We ran r2SCAN meta-GGA on FeNi4Rh [P6/mmm] and found that its electrons per atom (filled shells, Fe 3d) is 6.5, its band centre from the Fermi level (filled shells, Fe 3d) is -3.59 eV, its electrons per atom (filled shells, Ni 3d) is 8.8, its band centre from the Fermi level (filled shells, Ni 3d) is -2.28 eV, its electrons per atom (filled shells, Rh 4d) is 8.4 and its band centre from the Fermi level (filled shells, Rh 4d) is -2.96 eV. When Mg54Ag17 [Immm] is calculated with r2SCAN meta-GGA, the electrons per atom (filled shells, Ag 4d) is 9.9 and the band centre from the Fermi level (filled shells, Ag 4d) is -5.50 eV.